First-principles data

## Au3Mo4O12 (space group Im-3, No. 204), +2% isotropic strain within the (001) plane
PET-OMat-S (machine-learned potential) results
volume per atom: 12.8 A^3/atom